First-principles data

TiMnFeCo intermetallic (#216) by r2SCAN -> magnetic moment per formula unit 5.0 μB
InVSe3 (indium vanadium selenide) (#11) by r2SCAN -> net magnetic moment 0.00 μB/formula unit
OsPt4InSi (osmium platinum indium silicide) (#123) by r2SCAN -> net moment per formula unit 0.00 μB
CeTe2I2 (#12) by r2SCAN+rVV10 (remark: the magnetic order is undecided) -> net magnetic moment 0.00 μB/formula unit
Ca3PBrCl2 (P4/mmm) by r2SCAN -> magnetic moment 0.00 μB/formula unit
GeAsTe (#52) by HSE06+D3 -> net magnetic moment 0.00 μB per formula unit
PbSnNb2S4 (lead tin niobium sulfide) (#156) by r2SCAN -> total spin moment 0.00 μB per formula unit
NiCu2Sr2O2Se2 (#139) by PBEsol -> total magnetic moment per formula unit 0.19 μB
TiBe12 intermetallic (#139) by RPBE -> net magnetic moment 0.00 μB/formula unit
IrCo3Ni2 intermetallic (#156) by PBEsol (remark: another spin order may be lower) -> magnetic moment 6.67 μB/formula unit
MnFe3N4 (R3m) by r2SCAN -> total magnetic moment 0.00 μB/formula unit
Ba2NiPdO5 (barium nickel palladium oxide) (#12) by r2SCAN+U (remark: the magnetic order is undecided) -> total spin moment 0.25 μB/formula unit
Sr8AsN4 (#12) by r2SCAN+rVV10 -> total magnetic moment per formula unit 0.61 Bohr magnetons
KEuS2 (potassium europium sulfide) (#166) by r2SCAN+rVV10 (remark: the magnetic order is undecided) -> total spin moment 6.0 μB/formula unit
Ba3Fe4Ru2Ge6 (barium iron ruthenium germanide) (#139) by r2SCAN -> total spin moment 0.00 μB per formula unit
Li10Mn2O7 (lithium manganese oxide) (#5) by PBE -> magnetic moment per formula unit 0.00 μB
GeCu2O4 (#70) by AM05+U -> total magnetic moment 0.00 μB/formula unit
Ni2P2O7 (#162) by r2SCAN -> total spin moment per formula unit 0.00 μB
Na5CoO4 (sodium cobalt oxide) (#59) by PBE -> net magnetic moment 4.0 μB per formula unit
Bi4Ti9O18 (bismuth titanium oxide) (#47) by r2SCAN -> net moment 0.00 μB/formula unit
AuS (gold sulfide) (#88) by r2SCAN+rVV10 -> magnetic moment 0.00 μB per formula unit
Fe2CoPb intermetallic (#216) by HSE06 (remark: another spin order may be lower) -> net moment per formula unit 7.94 μB
CrN (chromium nitride) (#139) by WC -> magnetic moment 0.00 μB per formula unit
NiIrB (nickel iridium boride) (#43) by r2SCAN (remark: the magnetic order is undecided) -> magnetic moment 0.35 μB per formula unit
Hf2SiPTe2 (#115) by r2SCAN+rVV10 -> total spin moment 0.00 μB/formula unit
NaZr2(AsO4)3 (R-3c) by r2SCAN -> magnetic moment 0.00 μB per formula unit
NpRu2Si2 (neptunium ruthenium silicide) (#139) by r2SCAN (remark: other calculations of this phase find no net moment) -> magnetic moment 3.80 μB per formula unit
BaRh2Bi2 intermetallic (#11) by r2SCAN+rVV10 -> total magnetic moment 0.00 μB/formula unit
Ta10Ga5GeC2 (P1) by r2SCAN -> magnetic moment 0.00 μB/formula unit
Bi2Sn2Te2S3 (P-3m1) by HSE06+D3 -> net magnetic moment 0.00 μB per formula unit
SrBePO4F (#14) by r2SCAN+rVV10 -> magnetic moment 0.00 μB/formula unit
YCrNpO6 (yttrium chromium neptunium oxide) (#163) by r2SCAN -> total magnetic moment 4.00 μB per formula unit